Crystal	Symmetry	Case	Method	Result	observed
tetragonal Cd2PdTi6	I4/mmm	ISPIN = 1	r2SCAN	mass density 6.54 g cm⁻³; E_coh 3.99 eV per atom; DOS at the Fermi level 0.891 per eV per atom	-
monoclinic Cd2P2Sr	C2/m	-	PBEsol	cell volume per atom 23.2 Å^3/atom	-
monoclinic O2Ti	C2/m	-	PBEsol	magnetic moment 0.00 μ_B/atom	-
YTe5	P4/nmm	-	r²SCAN+rVV10	mass density 6.31 g cm⁻³; E_coh 3.47 eV per atom; DOS at the Fermi level 0.406 per eV per atom	-
Li3AlGeO5	Cm	-	HSE06	computed VBM–CBM gap 5.89 eV	-
rhombohedral Fe2KO5Sb	R3	-	r²SCAN+U	enthalpy of formation -1.66 eV per atom	-
orthorhombic PdY3	Pnma	-	r2SCAN	magnetic moment 0.18 μ_B/atom	-
cubic NZr	-	-	r2SCAN	electron-phonon resistivity at 300 K 14.7 μΩ cm	resistivity 13.6 μΩ cm (cubic (A1))